Calculated properties

Co3Fe2 in #166 by GGA-PBEsol => average DOS within approximately ±0.2 eV of the Fermi level 0.875 states/eV per atom, spin polarization ratio near the Fermi energy -64.00 %, largest atomic spin magnetic moment 2.601 Bohr magnetons, magnetocrystalline anisotropy energy (MAE, easy axis positive) -0.004 meV per atom, MAE density (easy axis if positive) -0.052 MJ/m³, M_orb for the most magnetic atomic species 0.048 Bohr magnetons